DFT results

At the DFT-PBEsol level, K3TaO8 in I-42m (+1.5% biaxial strain in the (001) plane) (remark: doubtful: two programs disagree under PBEsol) shows a hole effective mass mh* harmonically averaged over directions of 3.981 m0.

According to r2SCAN, averaged at 300 K, Ba₂ThMn₂As₄ in R-3m, rhombohedral has a ⟨mh*⟩ of 0.70 m0.